crystal & symmetry & case & method & result \\
\hline
PrBr2Cl & P2_1/m & - & DFT-PBEsol & PBEsol Eg of the non-f bands at the Hubbard-I valence 3.6 eV \\
tetragonal MoO2(100) deposited on tetragonal Sr4P2O(001), lattice match 4 & - & - & r²SCAN+rVV10 & shortest nearest-neighbour distance across the interface 2.39 Å; interfacial dipole energy 2.52 eV \\
P4/nmm SmSF(001) on Fm-3m NaCl(100) & - & - & r²SCAN+rVV10 & work of separation W_sep 0.689 J/m^2; shortest nearest-neighbour distance across the interface 2.65 Å; interfacial dipole energy 1.78 eV \\
CoPt7 & Fm-3m & +1% biaxial strain in the (001) plane & PBEsol+DMFT & calculated bandgap energy 0.00 eV \\
Na2In2GeS6 & Cc & - & HSE06+D3 & E_f -0.89 eV per atom \\
LaCuO3 & Ama2 & - & DFT-r2SCAN & mean force-constant self-term for La 180 N/m; mean force-constant self-term for Cu 393 N/m; mean force-constant self-term for O 182 N/m \\
DyPtSb & I-4m2 & at 3 GPa & DFT-PBEsol & lattice parameter along the a axis 4.578 Å; c-axis lattice parameter 6.498 Å; density 11.69 g/cm3; average distance from each atom to its closest neighbor 2.807 Å; shortest bond length from Dy to its first coordination sphere 2.807 Å; distance from dysprosium to the furthest atom in its first coordination sphere 2.807 Å \\
LaCo4 & I4/mmm & - & DFT-r2SCAN & L* (CIELAB colour) 79; colour parameter a* 1; CIELAB yellow-blue coordinate b* 1; C* 1 \\
Sc2WO6 & P42/mnm & - & DFT-HSE06 & calculated smallest valence-to-conduction band separation at the same k-point 3.95 eV; calculated E_gap with SO coupling 3.86 eV; calculated lowest direct bandgap including spin-orbit interaction 3.86 eV \\
ZnAl & R-3m & - & DFT-r2SCAN & bulk modulus K 90 GPa \\
Pt3Ag & P4/mmm & - & DFT-r2SCAN & E_f 0.02 eV per atom \\
Ba2Zn2O2SeTe & P3m1 & - & DFT-PBEsol & E_f -1.72 eV per atom \\
Sr2MnWO6 & C2/m & - & r²SCAN+U & electron band mass 2.40 m_e \\
Sr4SbAsO & I4mm & - & r²SCAN+rVV10 & NN Sr–O separation 2.45 Å; NN Sr–As separation 3.11 Å; NN Sr–Sb separation 3.35 Å \\
CuSbS3 & R-3 & (01-12) surface, ending in S over Sb, from the bulk band edges & DFT-HSE06 & VBM depth below vacuum 5.95 eV \\
La6Sb2Se3S & C2/m & - & r²SCAN+rVV10 & reflectivity at 450 nm 26 %; reflectivity at 550 nm 26 %; reflectivity at 633 nm 20 %; reflectivity at 650 nm 19 % \\
Ta5N6 & P6_322 & - & r²SCAN, quasi-harmonic to first order & r²SCAN orientation-averaged coefficient of linear thermal expansion at 300 K 5.5 ppm/°C; linear thermal expansivity α averaged from 300 K to 1000 K using the r2SCAN meta-GGA 6.7 ppm/°C; r2SCAN Grüneisen parameter γ at 300 K 1.79; constant-volume thermal pressure coefficient at 300 K from the r2SCAN functional 5.02 MPa/K \\
Ca2AuBi & Fm-3m & -1.5% biaxial strain in the (001) plane & PET-OMat-S (machine-learned potential) & frequency of the lowest Γ-point optical mode (negative values denote imaginary frequencies) 41.94 cm^-1 \\
Pd7SnGe2 & I4/mmm & - & DFT-r2SCAN & L* (CIELAB colour) 81; colour parameter a* -2; CIELAB yellow-blue coordinate b* 5; C* 6 \\
SrMg2Ga2 & I4/mmm & - & DFT-r2SCAN & Drude plasma energy ħΩ_p 5.13 eV; root mean square (RMS) electron velocity on the Fermi surface 7.66 ×10⁵ m/s; resistivity–mean free path product (ρλ) 14.8 ×10⁻¹⁶ Ω m²; smallest intraband plasma frequency 4.54 eV; highest plasma frequency ωp in any direction 6.14 eV; ρλ product along the best axis 10.8 ×10⁻¹⁶ Ω m² \\
Na2Si6O13 & C2/c & - & DFT-r2SCAN & bulk modulus K 50 GPa \\
Tl2ReF7 & C2/c & - & DFT-r2SCAN & F 2p PDOS per atom integrated over occupied states 5.5; centre of gravity of the occupied F 2p states with respect to the top of the valence band -4.84 eV \\
As2SO2 & C2 & +3% biaxial strain in the (001) plane & HSE06+BSE & binding energy of the lowest zero-momentum exciton 0.771 eV; EX (lowest bright state) 3.207 eV; BSE refractive index at 589 nm 2.397 \\
CeGdCu2O2Te2 & P4mm & - & DFT-HSE06 & calculated bandgap energy 2.17 eV \\